Computed values

Ba9Nb7F53 (space group P1) by r2SCAN → unit cell volume (69 atoms) 984.6 Å³
WZ GaAs by PBE → unit cell volume (4 atoms) 94.88 Å³
CuGaCr2Se6 (space group R3) by PBEsol → unit cell volume (hexagonal axes) 576.4 Å³, number of formula units Z 3
ThCu2Si2 (space group P4/nmm, #129) by PBEsol → unit cell volume (Z = 2) 162.1 Å³